{"formula": "Ca3SrBa12", "sg": "P4/mmm", "xc": "r²SCAN", "energy above hull (E_hull) [meV per atom]": 18, "cohesive energy of the solid [eV/atom]": 2.02, "D(EF) [per eV per atom]": 0.92, "unenhanced Sommerfeld coefficient γ [mJ/(mol K²)]": 34.7, "crystallographic density Dx [g/cm3]": 3.11}